{"formula": "Sr8PtGa2", "sg": "C2/m", "xc": "r2SCAN+rVV10", "plasma frequency [eV]": 2.02, "√⟨v_F²⟩ [×10⁵ m/s]": 3.60, "ρλ [×10⁻¹⁶ Ω m²]": 48.1, "lowest plasma frequency ω_p [eV]": 1.66, "maximum plasma energy ħω_p [eV]": 2.50, "figure of merit ρλ along the optimal transport axis [×10⁻¹⁶ Ω m²]": 33.3}